DFT results

tetragonal Ca2Zn intermetallic [I4/mmm] was studied in DFT-r2SCAN, where its λ_ep⟨(ħω)²⟩ equals 57.2 meV² and its logarithmic average phonon frequency ω_log in r2SCAN, including any spin-orbit correction equals 11.6 meV.